First-principles data

1. rhombohedral FeNi2Au (R-3m, #166): EAM (force field) unit-cell volume (hexagonal axes, Z = 3) 155.0 Å³
2. trigonal Zr4Ge2CN (P-3m1, #164): DFT-PBEsol unit-cell volume (Z = 1) 126.4 Å³